First-principles data

compound  symmetry  method  result
Ca3Sc2Os  P4/mmm  GGA-PBEsol  lowest optical phonon at the zone centre (negative if imaginary) 44.20 cm⁻¹
Sc2InAl2N5  R-3m  r2SCAN meta-GGA  lowest optical phonon at the zone centre (negative if imaginary) 103.7 cm⁻¹; mean lattice thermal conductivity at 300 K 10.14 W/(m K); lattice thermal conductivity across the c axis at 300 K 12.12 W/(m K); lattice thermal conductivity along the c axis at 300 K 6.172 W/(m K); mean lattice thermal conductivity at 300 K with a single isotope of each element 10.15 W/(m K)